| compound | symmetry | method | ρλ product along the least favorable axis [×10⁻¹⁶ Ω m²] |
|---|---|---|---|
| Sr4Pt9Al13 | P-6m2 | r2SCAN meta-GGA | 46.3 |
| BaCa2Zn3 | P4/mmm | r2SCAN meta-GGA | 22.7 |
| BaSr3In4 | P4/mmm | r2SCAN meta-GGA | 33.4 |
| Tb6Ni2Sn | Immm | r2SCAN meta-GGA | 39.2 |
| SrCaAu | I4mm | r2SCAN meta-GGA | 17.0 |
| Y3Rh5Ga2 | P4/mbm | r2SCAN meta-GGA | 25.4 |
| Ru2IrGa4 | I4/mmm | r2SCAN meta-GGA | 24.8 |
| AuZnIn4 | P4/mmm | r2SCAN meta-GGA | 12.3 |